r2SCAN gives monoclinic Ca₃Ni₄Al₇ in C2/m a width of hyperbolic range of 0.00 eV and a mean interband ε2 from 800 to 2500 nm of 47.
r2SCAN predicts that Ti6RhAs2 in P-62m has a width of hyperbolic range of 0.00 eV and a mean interband ε2 from 800 to 2500 nm of 41.
r2SCAN gives Au6GaGe in P-1 a width of hyperbolic range of 0.00 eV and a mean interband ε2 from 800 to 2500 nm of 61.
r2SCAN predicts that orthorhombic Y₂RhAu in Amm2 has a width of hyperbolic range of 0.00 eV and a mean interband ε2 from 800 to 2500 nm of 34.
r2SCAN gives monoclinic La₃Ag₂In₂ in C2/m a width of hyperbolic range of 0.00 eV and a mean interband ε2 from 800 to 2500 nm of 39.
r2SCAN+U+rVV10 gives tetragonal Tl₂CrBr₄ in I4/mmm a width of hyperbolic range of 0.30 eV and a mean interband ε2 from 800 to 2500 nm of 1.3.
r2SCAN predicts that hexagonal Ca₃Pd₂In₃ in P6̄2m has a width of hyperbolic range of 0.00 eV and a mean interband ε2 from 800 to 2500 nm of 45.
r2SCAN gives monoclinic SrPt₂InGe in P2₁/m a width of hyperbolic range of 0.00 eV and a mean interband ε2 from 800 to 2500 nm of 33.
r2SCAN gives tetragonal La₂NiPt₃Ge₄ in P4̄m2 a width of hyperbolic range of 0.00 eV and a mean interband ε2 from 800 to 2500 nm of 34.
r2SCAN predicts that tetragonal Zr₅RuCu₄ in P4/mmm has a width of hyperbolic range of 0.00 eV and a mean interband ε2 from 800 to 2500 nm of 43.
r2SCAN predicts that orthorhombic Sr₃ZnGa₂ in Cmmm has a width of hyperbolic range of 0.00 eV and a mean interband ε2 from 800 to 2500 nm of 23.
r2SCAN gives orthorhombic CaLaSn₄ in Cmcm a width of hyperbolic range of 0.00 eV and a mean interband ε2 from 800 to 2500 nm of 46.
r2SCAN predicts that orthorhombic MgZn₁₀In in Pmmm has a width of hyperbolic range of 0.00 eV and a mean interband ε2 from 800 to 2500 nm of 80.
r2SCAN gives HfAu6In in C2/m a width of hyperbolic range of 0.00 eV and a mean interband ε2 from 800 to 2500 nm of 47.
r2SCAN gives rhombohedral CoIr₂Zn in R3m a width of hyperbolic range of 0.00 eV and a mean interband ε2 from 800 to 2500 nm of 47.
r2SCAN predicts that rhombohedral Y₂Sc in R3m has a width of hyperbolic range of 0.00 eV and a mean interband ε2 from 800 to 2500 nm of 31.
r2SCAN predicts that tetragonal Pd₂NbGa in P4/mmm has a width of hyperbolic range of 0.00 eV and a mean interband ε2 from 800 to 2500 nm of 27.
r2SCAN gives tetragonal Sc₅Mg₂Ni₂Cu in P4/mbm a width of hyperbolic range of 0.00 eV and a mean interband ε2 from 800 to 2500 nm of 40.
r2SCAN predicts that monoclinic Y₂Rh₂Al₃ in C2/m has a width of hyperbolic range of 0.00 eV and a mean interband ε2 from 800 to 2500 nm of 36.
r2SCAN predicts that hexagonal Zr₄SnC₂S in P6̄m2 has a width of hyperbolic range of 0.00 eV and a mean interband ε2 from 800 to 2500 nm of 30.
r2SCAN+rVV10 gives monoclinic BaRh₂Bi₂ in P2₁/m a width of hyperbolic range of 0.00 eV and a mean interband ε2 from 800 to 2500 nm of 36.
r2SCAN predicts that tetragonal Mg₄AgZn in I422 has a width of hyperbolic range of 0.00 eV and a mean interband ε2 from 800 to 2500 nm of 66.
r2SCAN predicts that tetragonal Ba₂MgZn₃Al₄ in P4̄m2 has a width of hyperbolic range of 0.00 eV and a mean interband ε2 from 800 to 2500 nm of 23.
r2SCAN predicts that monoclinic Mg₃ZnGa₄ in C2/m has a width of hyperbolic range of 0.00 eV and a mean interband ε2 from 800 to 2500 nm of 52.